First-principles data

YTaSe₃S₃ (Pm, no. 6) was studied in PBE+D3(BJ), where its volume of the conventional unit cell equals 169.9 Å³ and its number of atoms in the cell equals 8.

Within SevenNet-0 (machine-learned potential), MnFeIn₄O₈ (F-43m, no. 216) (remark: not the ground state) is found to have a unit cell volume of 761.0 Å³ and a number of formula units Z of 4.

Within HSE06 hybrid DFT, Y₈Si₅C (I-4, no. 82) is found to have a cell volume V (Z = 2) of 649.5 Å³.

Within rev-vdW-DF2, ε-MoO₃ is found to have a unit cell volume (8 atoms) of 102.1 Å³ and a volume per atom of 12.76 Å³.

RuIr₂ (Immm, no. 71) was studied in MACE-MPA-0 (machine-learned potential), where its cell volume V equals 85.59 Å³, its number of atoms in the cell equals 6 and its volume per atom equals 14.26 Å³.

Within revTPSS, TaCl₃ (C2/m, no. 12) is found to have a conventional cell volume (16 atoms) of 468.2 Å³.

Within r2SCAN meta-GGA, Ga₃As₂Sb (I-4m2, no. 119) is found to have a cell volume V (12 atoms) of 297.2 Å³.

LiRhGa2 (Fm-3m) was studied in r2SCAN meta-GGA, where its cell volume equals 216.8 Å³ and its number of atoms in the cell equals 16.

Ti₂VCN₂ (I4/mmm, no. 139) was studied in DFT (PBEsol), where its unit cell volume (12 atoms) equals 109.8 Å³.

Within r2SCAN meta-GGA, YZn₁₀Al₂ (Fmmm, no. 69) is found to have a volume of the unit cell of 806.0 Å³ and a number of atoms in the cell of 52.

Within r2SCAN meta-GGA, Al₄SiC₂ (P3m1, no. 156) is found to have a unit cell volume of 1034 Å³ and a number of atoms in the cell of 77.

NpRh₃ (Pm-3m, no. 221) was studied in DFT (PBE), where its unit-cell volume (Z = 1) equals 64.96 Å³.

CrMnCo₄ (C2/m, no. 12) was studied in r2SCAN meta-GGA, where its cell volume V (Z = 2) equals 140.0 Å³.

Within r2SCAN meta-GGA, HfFe₄Zn (F-43m, no. 216) is found to have a unit cell volume (24 atoms) of 325.9 Å³ and a volume per atom of 13.58 Å³.

Within DFT (PBEsol), ZrMn₄As₂ (P4₂/mnm, no. 136) is found to have a cell volume of 184.5 Å³ and a number of atoms in the cell of 14.

Within PBE+U, CdFeNbO₅ (C2/c, no. 15) is found to have a cell volume V of 437.8 Å³, a number of atoms in the cell of 32 and a volume per atom of 13.68 Å³.